{"compound": "I4/mmm In(101) on P6/mmm TaB2(10-11)", "method": "r2SCAN+rVV10", "work of separation (WoS) [J m⁻²]": 1.62, "closest atomic contact across the interface [angstrom]": 2.44, "work function of In minus that of TaB2 [eV]": -0.49}
{"compound": "Pm-3m TmIn3(110) on Fd-3m C(110), fit 4", "method": "r2SCAN+rVV10 with HSE06 band edges", "remark": "this method failed a lab check: a barrier's change between two metals on one substrate; 4f levels left out", "φBn [eV]": 3.98, "φBp [eV]": 1.32}
{"compound": "CsSeO4", "space_group": "P-1", "method": "DFT (PBEsol)", "remark": "without LO-TO splitting", "highest Γ-point phonon frequency [cm-1]": 927}
{"compound": "C30H26CuN4O4", "space_group": "P-1", "method": "r2SCAN+rVV10", "hull distance [meV per atom]": 166, "crystal binding energy relative to isolated atoms [eV per atom]": 5.18, "crystallographic density Dx [g/cm³]": 1.53}
{"compound": "SrInSnH", "space_group": "P3m1", "method": "r2SCAN+rVV10", "electron effective mass in the ab plane [m_0]": 0.17, "effective mass of electrons along the crystallographic c axis [m_0]": 0.88}
{"compound": "Hf2ZnAs", "space_group": "P21/m", "method": "r2SCAN meta-GGA", "resistivity–mean free path product along the worst axis [×10⁻¹⁶ Ω m²]": 35.2}
{"compound": "HgBeS2", "space_group": "I-42d", "system": "Li on Be's site", "method": "r2SCAN with HSE06 band edges", "remark": "further charges may be stable", "(3+/-) transition level above the valence band [eV]": 0.35, "(3+/-) transition level below the conduction band [eV]": 2.15}
{"compound": "CeScH2Br4", "space_group": "P-6m2", "method": "r2SCAN+rVV10", "V/N [A^3/atom]": 21.9}
{"compound": "R-3m PdCoO2(0001) on P42/mnm Bi2MgO6(101)", "method": "r2SCAN+rVV10", "closest atomic contact across the interface [angstrom]": 1.95, "dipole potential step across the interface [eV]": -1.75}
{"compound": "CuNi3O6", "space_group": "P-1", "method": "r2SCAN meta-GGA", "surface area fraction of the dominant form on the equilibrium crystal shape [%]": 19, "flatness of the equilibrium crystal habit": 1.21}
{"compound": "Sc2IrGa", "space_group": "Fm-3m", "method": "r2SCAN meta-GGA", "Re(ε) at 633 nm": -1.2, "imaginary part of the dielectric function at 633 nm": 8.1}
{"compound": "Co2NiRh3", "space_group": "Cmmm", "method": "r2SCAN meta-GGA", "volume magnetization μ0M [T]": 1.21, "electron spin polarisation at εF [%]": -54}
{"compound": "TaP3", "space_group": "Imm2", "method": "r2SCAN meta-GGA", "single-crystal elastic constant C11 [GPa]": 195, "single-crystal elastic constant C12 [GPa]": 45.8, "single-crystal elastic constant C13 [GPa]": 123, "single-crystal elastic constant C22 [GPa]": 314, "single-crystal elastic constant C23 [GPa]": 81.4, "single-crystal elastic constant C33 [GPa]": 299}
{"compound": "ordered Sc0.25Ga0.75N", "space_group": "Cm", "system": "magnesium dopant on a scandium site", "method": "DD-RSH-CAM", "remark": "further charges may be stable", "zero-phonon line for electron capture in charge state 0 [eV]": 2.77, "lattice relaxation energy for electron capture by the 0 charge state [eV]": 0.64, "mean phonon energy ħω for electron capture at q = 0 [meV]": 62, "lower bound on the Huang–Rhys factor S for electron capture in charge state 0": 10.3, "classical barrier for electron capture by multiphonon emission at a center of charge 0 [eV]": 1.76, "vertical emission energy for radiative electron capture by the 0 state [eV]": 2.13}
{"compound": "Pt2HfGe2", "space_group": "I4/mmm", "method": "r2SCAN meta-GGA", "electronic DOS in a window of about ±0.2 eV centered on the Fermi energy [states/eV per atom]": 0.422}
{"compound": "CoGaRhO4", "space_group": "P4122", "system": "at 600 K", "method": "r2SCAN+U", "heat-carrier mean free path (median) [nm]": 87, "κ-weighted median phonon speed [km s⁻¹]": 3.5, "median phonon scattering time for heat-carrying modes [ps]": 22}
{"compound": "C10H7As3", "space_group": "P-1", "method": "rVV10", "B0 [GPa]": 12}
{"compound": "RbK2AsO4", "space_group": "I-42m", "method": "r2SCAN shifted to the HSE06 gap", "no(589 nm)": 1.60, "index of refraction along c at a wavelength of 589 nm": 1.59}
{"compound": "Li2MnCr2Ti2(PO4)6", "space_group": "P-1", "method": "r2SCAN+U", "Vzz(Ti) [×10²¹ V/m²]": -1.09, "quadrupole asymmetry parameter for titanium": 0.38, "Ti quadrupolar coupling constant CQ (absolute value) [MHz]": 6.54, "highest-frequency Ti NQR line [MHz]": 1.38}
{"compound": "CeZr2F11", "space_group": "Ibam", "method": "r2SCAN+U", "magnetic moment at the Ce site [μB]": 0.95}
{"compound": "thio-LISICON Li4GeS4", "method": "r2SCAN meta-GGA", "single-crystal elastic constant C11 [GPa]": 65.4, "single-crystal elastic constant C12 [GPa]": 23.4, "single-crystal elastic constant C13 [GPa]": 21.0, "single-crystal elastic constant C22 [GPa]": 63.0, "single-crystal elastic constant C23 [GPa]": 20.4, "single-crystal elastic constant C33 [GPa]": 56.8}
{"compound": "BaCo4Sb2O12", "space_group": "I4/m", "system": "at a temperature of 600 K", "method": "r2SCAN+U", "κL ∥ a (within one 100 nm grain) [W/mK]": 3.1, "lattice thermal conductivity κL of an individual 100 nm crystallite along the b axis [W/mK]": 3.1, "single-grain lattice thermal conductivity κl (c axis, 100 nm grain) [W/mK]": 6.6}
{"compound": "LaIrPtAl2", "space_group": "P4/nmm", "method": "r2SCAN meta-GGA", "La 5d PDOS at EF (states/eV/La atom)": 0.84, "La 4f PDOS at EF (states/eV/La atom)": 0.087, "Ir 5d PDOS at EF (states/eV/Ir atom)": 0.21, "Pt 5d PDOS at EF (states/eV/Pt atom)": 0.25, "Al 3p PDOS at EF (states/eV/Al atom)": 0.52}
{"compound": "Mg4InBi", "space_group": "P4/mmm", "method": "r2SCAN meta-GGA", "single-crystal elastic constant C11 [GPa]": 81.1, "single-crystal elastic constant C12 [GPa]": 16.6, "single-crystal elastic constant C13 [GPa]": 23.2, "single-crystal elastic constant C33 [GPa]": 74.4, "single-crystal elastic constant C44 [GPa]": 29.6, "single-crystal elastic constant C66 [GPa]": 24.4}
{"compound": "Sr3Ru4Ga4", "space_group": "I-43m", "method": "r2SCAN meta-GGA", "formation energy [eV per atom]": -0.34}
{"compound": "C6Al2Cl10N2Te4", "space_group": "P-1", "method": "HSE06+D3(BJ)", "remark": "doubtful: it includes the strain energy of another functional's geometry", "formation energy [eV per atom]": -0.47}
{"compound": "TlPbInCl6", "space_group": "P312", "method": "r2SCAN+rVV10", "me* (DOS) [m_0]": 1.4, "NC (300 K) [cm^-3]": 4.1e+19, "ΔE to next CB [eV]": 1.23, "mh [m_0]": 2.7, "mh* (DOS) [m_0]": 2.8, "VB effective density of states at room temperature [cm^-3]": 1.1e+20}
{"compound": "K2PaU2S6", "space_group": "C2/m", "method": "r2SCAN+rVV10", "electron band mass [m_0]": 0.74}
{"compound": "CsTlHgS2", "space_group": "P2/c", "method": "r2SCAN+rVV10", "Vzz(S) [×10²¹ V/m²]": 13.3, "quadrupole asymmetry parameter for sulfur": 0.34, "S quadrupolar coupling constant CQ (absolute value) [MHz]": 22.3, "highest-frequency S NQR line [MHz]": 11.4}
{"compound": "Ag2MnSnS4", "space_group": "I-4", "method": "r2SCAN and HSE06", "single-crystal elastic constant C11 [GPa]": 69.3, "single-crystal elastic constant C12 [GPa]": 52.8, "single-crystal elastic constant C13 [GPa]": 51.9, "single-crystal elastic constant C33 [GPa]": 67.5, "single-crystal elastic constant C44 [GPa]": 18.6, "single-crystal elastic constant C66 [GPa]": 22.4}
{"compound": "CoInSn3", "space_group": "C2/m", "method": "r2SCAN meta-GGA", "mean Co Bader volume [Å³]": 15.1, "mean In Bader volume [Å³]": 22.3, "mean Sn Bader volume [Å³]": 24.7}
{"compound": "LaMg2TaN4", "space_group": "Pmn21", "system": "mobile electrons", "method": "HSE06 + spin-orbit coupling", "Seebeck coefficient S at T = 600 K and doping concentration 1e+18 cm⁻³ [uV/K]": -500, "Seebeck coefficient S at T = 600 K and doping concentration 1e+19 cm⁻³ [uV/K]": -304, "Seebeck coefficient S at T = 600 K and doping concentration 1e+20 cm⁻³ [uV/K]": -128}